First-principles data

Formula  Space group  Method  Bare conduction-electron plasma energy Ep [eV]  Smallest principal Drude plasma energy ħω_p [eV]  Lowest plasmon excitation energy [eV]  −Re(ε)/Im(ε) at a wavelength of 633 nm  Fraction of incident sunlight absorbed by an opaque specimen [%]  T_lum (film thickness 10 nm) [%]
Sc6IrAs2  P-62m  r²SCAN  2.02  1.39  15.09  0.10  51  42